Calculated properties

Calculations on Zr₆Ta₂Ir₅Ag₃Sn₆Ge₂ [#217] (start: r²SCAN) with G0W0 from r2SCAN yield a minimum direct G0W0 band gap (r2SCAN starting point) of 1.05 eV and a difference between the direct and fundamental band gaps (G0W0 from r2SCAN) of 0.00 eV.
Calculations on lutetium telluride (LuTe₂) [#12] (start: r²SCAN) with G0W0 from r2SCAN yield a minimum direct G0W0 band gap (r2SCAN starting point) of 1.74 eV and a difference between the direct and fundamental band gaps (G0W0 from r2SCAN) of 0.68 eV.